Computed values

Q: What does LDA give for the Na-Pt compound Na2Pt (space group P63/mmc, #194)?
A: The unit cell volume (Z = 2) is 114.3 Å³.

Task: estimate the HSE12 result for the Cr-Cu-Pd compound CrCu2Pd (space group P4/mmm, #123).
Answer: unit cell volume (4 atoms) 55.42 Å³ and volume per atom 13.86 Å³

Task: estimate the r2SCAN result for Ba3O8Sb2 (space group R-3m, #166).
Answer: unit cell volume (hexagonal axes, 39 atoms) 685.6 Å³

Q: What does MACE-MPA-0+D3(BJ) (machine-learned potential) give for Bi2Sb2Se3Te3 (space group C2/m, #12)?
A: The unit cell volume is 602.8 Å³ and the number of formula units Z is 2.

Task: estimate the HSE06 result for Ba2Ag6SnPb (space group Amm2).
Answer: unit cell volume (Z = 2) 540.5 Å³

Q: What does r2SCAN give for Sn4AlInN2 (tin aluminum indium nitride) (space group P-6m2, #187)?
A: The unit cell volume is 163.1 Å³ and the number of formula units Z is 1.

Q: What does PBEsol give for Cu2GeMgSeTe3 (space group Cm, #8)?
A: The unit cell volume is 421.7 Å³, the number of formula units Z is 2 and the volume per atom is 26.36 Å³.

Q: What does PBE give for Ba3WS6 (barium tungsten sulfide) (space group Fm-3m, #225)?
A: The unit cell volume (Z = 4) is 1178 Å³.

Task: estimate the r2SCANh result for In2GeSe (space group I-42d).
Answer: unit cell volume 469.8 Å³ and number of atoms in the cell 16

Task: estimate the PBEsol result for Au6CdS5SeZr (space group P1, #1).
Answer: unit cell volume (Z = 1) 325.6 Å³

Q: What does rev-vdW-DF2 give for GeSSe (space group P21/c)?
A: The unit cell volume is 310.5 Å³ and the number of atoms in the cell is 12.

Task: estimate the CHGNet 0.3.0 (machine-learned potential) result for La6Sb3Se2S (space group C2/m).
Answer: unit cell volume 749.5 Å³ and number of atoms in the cell 24

Task: estimate the PBE result for GeSi4Sn3 (space group Pmm2, #25).
Answer: unit cell volume 209.2 Å³, number of formula units Z 1 and volume per atom 26.15 Å³

Q: What does PET-MAD-S 1.6 (machine-learned potential) give for HfZr3O8 (hafnium zirconium oxide) (space group Cmmm, #65)?
A: The unit cell volume is 261.4 Å³ and the number of formula units Z is 2.

Q: What does PBEsol give for ScIrZn2 (space group I4/mmm)?
A: The unit cell volume is 118.9 Å³, the number of atoms in the cell is 8 and the volume per atom is 14.86 Å³.

Q: What does PET-OMat-S (machine-learned potential) give for InVO3 (space group R3c)?
A: The unit cell volume (hexagonal axes, 30 atoms) is 356.3 Å³.